DFT results

r²SCAN on a learned potential's paths predicts that copper vacancy diffusion in orthorhombic copper germanium sulfide (Cu2GeS3) (space group No. 44) (path: the easiest that leads in all three directions) has an energy barrier for 3D migration of 1.07 eV.